r2SCAN meta-GGA predicts that O2SeSm2 [P-3m1] has a Sm root mean square displacement (1D RMSD) at 298 K of 0.065 Å, an O root mean square displacement (1D RMSD) at 298 K of 0.077 Å and a Se root mean square displacement (1D RMSD) at 298 K of 0.075 Å.
r2SCAN meta-GGA gives Ir4Si5 [P21/m] an Ir root mean square displacement (1D RMSD) at 298 K of 0.059 Å and a Si root mean square displacement (1D RMSD) at 298 K of 0.064 Å.
r2SCAN meta-GGA predicts that alpha-Si3Ta5 has a Ta root mean square displacement (1D RMSD) at 298 K of 0.052 Å and a Si root mean square displacement (1D RMSD) at 298 K of 0.057 Å.
r2SCAN meta-GGA predicts that NbO4Sc [Pnc2] has a Sc root mean square displacement (1D RMSD) at 298 K of 0.069 Å, a Nb root mean square displacement (1D RMSD) at 298 K of 0.060 Å and an O root mean square displacement (1D RMSD) at 298 K of 0.077 Å.
r2SCAN+rVV10 gives CdMgP4Sn2 [I-4] a Mg root mean square displacement (1D RMSD) at 298 K of 0.113 Å, a Cd root mean square displacement (1D RMSD) at 298 K of 0.119 Å, a Sn root mean square displacement (1D RMSD) at 298 K of 0.096 Å and a P root mean square displacement (1D RMSD) at 298 K of 0.099 Å.
r2SCAN+U predicts that InMoO4Zn [Imma] has a Zn root mean square displacement (1D RMSD) at 298 K of 0.077 Å, an In root mean square displacement (1D RMSD) at 298 K of 0.067 Å, a Mo root mean square displacement (1D RMSD) at 298 K of 0.062 Å and an O root mean square displacement (1D RMSD) at 298 K of 0.074 Å.
r2SCAN meta-GGA predicts that BaAl4O7 [C2/c] has a Ba root mean square displacement (1D RMSD) at 298 K of 0.091 Å, an Al root mean square displacement (1D RMSD) at 298 K of 0.070 Å and an O root mean square displacement (1D RMSD) at 298 K of 0.090 Å.
r2SCAN meta-GGA gives Ca3O18Sc2Se6 [R-3c] a Ca root mean square displacement (1D RMSD) at 298 K of 0.099 Å, a Sc root mean square displacement (1D RMSD) at 298 K of 0.089 Å, a Se root mean square displacement (1D RMSD) at 298 K of 0.094 Å and an O root mean square displacement (1D RMSD) at 298 K of 0.110 Å.
r2SCAN meta-GGA gives Mg2C3 [Pnnm] a Mg root mean square displacement (1D RMSD) at 298 K of 0.084 Å and a C root mean square displacement (1D RMSD) at 298 K of 0.080 Å.
r2SCAN meta-GGA gives ErV2Al20 [Fd-3m] an Er root mean square displacement (1D RMSD) at 298 K of 0.088 Å, a V root mean square displacement (1D RMSD) at 298 K of 0.061 Å and an Al root mean square displacement (1D RMSD) at 298 K of 0.089 Å.
r2SCAN meta-GGA gives Sr2SiO3Cl2 [I4/m] a Sr root mean square displacement (1D RMSD) at 298 K of 0.103 Å, a Si root mean square displacement (1D RMSD) at 298 K of 0.075 Å, an O root mean square displacement (1D RMSD) at 298 K of 0.097 Å and a Cl root mean square displacement (1D RMSD) at 298 K of 0.154 Å.
r2SCAN meta-GGA predicts that MgHfNi2Bi2 [I-42d] has a Mg root mean square displacement (1D RMSD) at 298 K of 0.098 Å, a Hf root mean square displacement (1D RMSD) at 298 K of 0.068 Å, a Ni root mean square displacement (1D RMSD) at 298 K of 0.077 Å and a Bi root mean square displacement (1D RMSD) at 298 K of 0.072 Å.